According to DFT-r2SCAN, Sn<sub>2</sub>Hf<sub>6</sub>As (P-62m, No. 189) has a unit-cell volume of 188.1 Å³, a number of formula units Z of 1 and a volume per atom of 20.90 Å³. According to EAM (force field), CuTa (P4/nmm, No. 129) (remark: doubtful: it relaxed to a cell whose proportions differ from the given one's by over 8%) has a unit cell volume (Z = 2) of 60.43 Å³ and a volume per atom of 15.11 Å³.